First-principles data

When trigonal lithium rhodium germanide (LiRh3Ge6) (No. 164) is calculated with r²SCAN, the unit-cell volume is 158.6 Å³ and the number of formula units Z is 1.
When monoclinic lanthanum scandium oxide (LaScO3) (No. 10) is calculated with GGA-PBE, the unit cell volume (Z = 2) is 143.7 Å³ and the volume per atom is 14.37 Å³.
We ran GGA-PBEsol on orthorhombic indium aluminum nitride (InAl2N3) (No. 36) and found that its conventional cell volume (Z = 4) is 285.2 Å³.
We ran r2SCAN+rVV10 on trigonal beryllium gallium telluride (BeGa2Te2) (No. 156) and found that its unit-cell volume (80 atoms) is 2019 Å³.
When orthorhombic Ag5Au12Al2 intermetallic (No. 71) is calculated with r²SCAN, the cell volume V is 663.1 Å³ and the number of atoms in the cell is 38.
We ran GGA-PBEsol on orthorhombic MnFe2Sn3 intermetallic (No. 65) and found that its volume of the conventional unit cell (Z = 2) is 207.5 Å³ and its volume per atom is 17.29 Å³.
We ran WC on Ti3HfAl2C2 (P3m1) and found that its unit cell volume is 115.6 Å³, its number of formula units Z is 1 and its volume per atom is 14.44 Å³.
When trigonal cesium potassium rubidium telluride (CsKRb2Te2) (No. 164) is calculated with r²SCAN, the volume of the conventional unit cell is 260.0 Å³ and the number of atoms in the cell is 6.
We ran r²SCAN on rhombohedral lithium indium sulfide (LiInS2) (No. 160) and found that its cell volume (hexagonal axes, Z = 3) is 274.5 Å³.
When trigonal B6PBi3Sb2 (No. 156) is calculated with r²SCAN, the unit cell volume (12 atoms) is 219.2 Å³.
We ran GGA-PBE on monoclinic Zn6TeS2Se3 (No. 5) and found that its conventional cell volume (Z = 2) is 563.1 Å³.
When tetragonal zirconium niobium nickel germanide (ZrNbNi2Ge4) (No. 99) is calculated with r²SCAN, the unit-cell volume is 123.9 Å³ and the number of formula units Z is 1.